Calculated properties

With r2SCAN, we obtain for CaLaMgSbO6 (space group Pc, No. 7) a total magnetic moment of 0.00 μB per formula unit. With r2SCAN+rVV10, we obtain for MgSe (space group I-43m, No. 217) a magnetic moment per formula unit of 0.00 μB. With HSE06, we obtain for Er2Te4O11 (space group C2/c, No. 15) (remark: 4f moments left out) a net moment per formula unit of 0.00 μB. Calculations on UTi2Ta2N5 (space group R-3m) with r2SCAN yield a magnetic moment of 0.00 μB per formula unit.